According to PBE+D3(BJ), InGa3Se4 (Cm) has a unit cell volume of 411.4 Å³ and a number of atoms in the cell of 16.
According to DFT-r2SCAN, Mg<sub>3</sub>CdO<sub>4</sub> (R-3m) has a unit cell volume (hexagonal axes) of 490.1 Å³, a number of atoms in the cell of 48 and a volume per atom of 10.21 Å³.
At the DFT (LDA) level, RaHCl (P4/nmm) shows a unit cell volume (6 atoms) of 140.2 Å³.
At the DFT-r2SCAN level, SrHgO<sub>2</sub> (R-3m) shows a unit cell volume (hexagonal axes) of 242.9 Å³ and a number of formula units Z of 3.
At the DFT-PBEsol level, SmNi₂Si₂ (No. 139) shows a unit cell volume of 151.0 Å³ and a number of formula units Z of 2.
According to DFT-r2SCAN, NiAs-type AlP has a unit cell volume (Z = 2) of 63.95 Å³.
According to vdW-DF, Mg<sub>3</sub>ZnAg<sub>2</sub> (P4/mmm) has a unit cell volume of 114.2 Å³ and a number of formula units Z of 1.
At the MACE-MPA-0 (machine-learned potential) level, Ba<sub>2</sub>CaRuO<sub>6</sub> (I4/m) (remark: not the ground state) shows a unit cell volume (Z = 2) of 300.7 Å³.
According to DFT-r2SCAN, CaCu<sub>2</sub>Si (Pnma) has a unit cell volume of 265.1 Å³, a number of atoms in the cell of 16 and a volume per atom of 16.57 Å³.
At the DFT-PBEsol level, Pt16BiP (C2/m) shows a unit cell volume of 561.7 Å³, a number of atoms in the cell of 36 and a volume per atom of 15.60 Å³.
According to PET-OMat-S (machine-learned potential), La<sub>2</sub>NiAgZn (P2<sub>1</sub>/m) has a unit cell volume of 238.6 Å³ and a number of formula units Z of 2.
According to DFT (LDA), LaAlO<sub>3</sub> (P3m1) has a unit cell volume of 63.89 Å³ and a number of atoms in the cell of 5.